Calculated properties

1. intermetallic BaCu2In (No. 166): PBEsol volume of the conventional unit cell (hexagonal axes, 12 atoms) 290.8 Å³